First-principles data

Crystal & Symmetry & Functional & Result \\
\hline
YMoGe & P4/nmm & DFT (r2SCAN) & volume of the conventional unit cell 119.5 Å³; number of formula units Z 2 \\
CsPbTlCl$_6$ & P312 & DFT (r2SCAN) & unit cell volume (9 atoms) 343.0 Å³ \\
GeTiCSn & R3m & rVV10 & volume of the conventional unit cell (hexagonal axes, 12 atoms) 241.8 Å³ \\
YPSe$_4$ & P-1 & r²SCAN+rVV10 & volume of the conventional unit cell 323.6 Å³; number of formula units Z 2; volume per atom 26.97 Å³ \\
CsNa$_2$HgF$_6$ & C2/m & DFT (r2SCAN) & unit cell volume 318.0 Å³; number of formula units Z 2; volume per atom 15.90 Å³ \\
rutile MgF$_2$ & - & r²SCAN+rVV10 & cell volume V 64.44 Å³; number of formula units Z 2 \\
Zr$_3$Zn$_{11}$ & Immm & DFT (r2SCAN) & volume of the conventional unit cell 442.1 Å³; number of atoms in the cell 28 \\
MnPtFe4 & Cmmm & DFT (r2SCAN) & cell volume (12 atoms) 155.4 Å³; volume per atom 12.95 Å³ \\
BaPt & Pm-3m & DFT (r2SCAN) & cell volume 56.12 Å³; number of atoms in the cell 2; volume per atom 28.06 Å³ \\
K$_2$TiTeS$_2$ & Cmcm & r²SCAN+rVV10 & conventional cell volume (24 atoms) 677.3 Å³ \\
Ti$_2$AlC MAX phase & - & DFT (r2SCAN) & unit cell volume 110.8 Å³; number of formula units Z 2 \\
Pt$_2$AuAg$_3$ & P-3m1 & DFT (PBEsol) & unit cell volume 191.4 Å³; number of formula units Z 2 \\
W$_3$MoTe$_8$ & P-6m2 & rev-vdW-DF2 & unit cell volume 321.0 Å³; number of formula units Z 1 \\
Mn$_4$ZnAl & Cmmm & hybrid DFT (HSE06) & unit cell volume 135.6 Å³; number of atoms in the cell 12; volume per atom 11.30 Å³ \\
ScMoB4 & Immm & DFT (r2SCAN) & unit cell volume 109.3 Å³; number of atoms in the cell 12 \\
rock-salt NaCl & - & DFT-LDA & unit cell volume 164.9 Å³; number of atoms in the cell 8; volume per atom 20.62 Å³ \\
Ir$_4$Sb$_4$TeSe$_3$ & R3 & hybrid DFT (HSE06) & volume of the unit cell (hexagonal axes) 732.6 Å³; number of atoms in the cell 36 \\
Sn$_3$SSe$_5$ & R3 & r²SCAN+D3(BJ) & unit cell volume (hexagonal axes, 27 atoms) 696.0 Å³ \\
ScTiNbO$_6$ & P4$_2$nm & DFT (r2SCAN) & unit cell volume (18 atoms) 204.3 Å³; volume per atom 11.35 Å³ \\
Li$_6$BeAlSi & P-6m2 & DFT (r2SCAN) & volume of the conventional unit cell (Z = 1) 128.8 Å³; volume per atom 14.31 Å³ \\
LiAlGeO$_4$ & P6$_4$22 & r²SCAN+rVV10 & volume of the conventional unit cell 289.4 Å³; number of atoms in the cell 21 \\
In$_3$GaAl$_4$O$_{12}$ & R3 & MACE-MPA-0 (machine-learned potential) & volume of the conventional unit cell (hexagonal axes) 616.8 Å³; number of atoms in the cell 60 \\
RbMgBi & P4/nmm & PET-OMAD-S (machine-learned potential) & volume of the unit cell (6 atoms) 210.2 Å³ \\
Cd4Hg2SeSTe4 & C222 & GAM & unit cell volume 852.4 Å³; number of formula units Z 2; volume per atom 35.52 Å³ \\